Calculated properties

Calculations on TaSnScO6 [P42nm] with r2SCAN (remark: signs depend on the cell's orientation) yield a SHG tensor component d33 of -2.00 pm/V and a SHG tensor component d31 of -1.26 pm/V.

With r2SCAN, we obtain for LaKSiS4 [P21] (remark: signs depend on the cell's orientation) a SHG tensor component d16 of -1.49 pm/V, a SHG tensor component d22 of 1.23 pm/V, a SHG tensor component d23 of -0.83 pm/V and a SHG tensor component d14 of 0.09 pm/V.

With r2SCAN, we obtain for TeF4 [P212121] (remark: signs depend on the cell's orientation) a SHG tensor component d14 of -0.71 pm/V.

With r2SCAN, we obtain for YKGeS4 [P21] (remark: signs depend on the cell's orientation) a SHG tensor component d22 of 9.66 pm/V, a SHG tensor component d23 of -2.53 pm/V, a SHG tensor component d16 of -2.06 pm/V and a SHG tensor component d14 of 0.40 pm/V.

Calculations on In2SrAs2O7 [R32] with r2SCAN (remark: signs depend on the cell's orientation) yield a SHG tensor component d11 of 2.75 pm/V.

Calculations on pyrargyrite (Ag3SbS3) with r2SCAN (remark: signs depend on the cell's orientation) yield a SHG tensor component d33 of 39.4 pm/V, a SHG tensor component d31 of -7.94 pm/V and a SHG tensor component d22 of -1.69 pm/V.

With r2SCAN, we obtain for Cd4SeS3 [Pmn21] (remark: signs depend on the cell's orientation) a SHG tensor component d33 of -16.0 pm/V, a SHG tensor component d32 of 7.93 pm/V and a SHG tensor component d31 of 7.89 pm/V.

With r2SCAN, we obtain for Mg4SrBa3F16 [Cm] (remark: signs depend on the cell's orientation) a SHG tensor component d12 of -0.07 pm/V, a SHG tensor component d33 of -0.03 pm/V, a SHG tensor component d11 of 0.02 pm/V, a SHG tensor component d32 of 0.02 pm/V, a SHG tensor component d13 of 0.01 pm/V and a SHG tensor component d31 of 0.01 pm/V.

Calculations on TiHfO4 [P1] with r2SCAN (remark: signs depend on the cell's orientation) yield a SHG tensor component d22 of -3.83 pm/V, a SHG tensor component d23 of -1.37 pm/V, a SHG tensor component d11 of -1.08 pm/V, a SHG tensor component d13 of -0.66 pm/V, a SHG tensor component d33 of 0.48 pm/V and a SHG tensor component d12 of 0.46 pm/V.

Calculations on Ag2AlAsS4 [P1] with r2SCAN (remark: signs depend on the cell's orientation) yield a SHG tensor component d11 of -6.44 pm/V, a SHG tensor component d16 of 4.99 pm/V, a SHG tensor component d33 of 4.33 pm/V and a SHG tensor component d13 of 1.33 pm/V.

With r2SCAN, we obtain for La3Au3Sb4 [I-43d] (remark: signs depend on the cell's orientation) a SHG tensor component d14 of 28.3 pm/V.

With r2SCAN, we obtain for Ag2O3 [Fdd2] (remark: signs depend on the cell's orientation) a SHG tensor component d33 of 98.7 pm/V, a SHG tensor component d31 of 79.3 pm/V and a SHG tensor component d32 of -36.7 pm/V.